Calculated properties

With r2SCAN, we obtain for ScRu6P4 [P-6m2, No. 187] a G-modulus of 110 GPa, a Young's modulus E of 289 GPa, a Poisson coefficient of 0.31, a ρ_calc of 8.58 g/cm3, a bulk modulus B of 255 GPa and a universal elastic anisotropy index of 0.11.
With r2SCAN and r2SCAN+rVV10, we obtain for BaAu2SiSe3S [P1, No. 1] a static dielectric constant of 12.4.
With r2SCAN+U, we obtain for SrFe2O4 [P21/c, No. 14] a ΔEf of -2.16 eV/atom.
With r2SCAN with HSE06 band edges, we obtain for O vacancy in CaGe2O5 [Pbam] (site 4f at 0 0.5 0.29, in the growth that favours it most) (remark: further charges may be stable) a defect formation energy at mid-gap of -0.12 eV.